compound	space group	theory	me* (8° from [100]) [mₑ]	me* along b [mₑ]	electron effective mass me* at 8° from the (001) normal [mₑ]
Li₃ScI₆	C2	r2SCAN+rVV10	2.8	3.9	4.1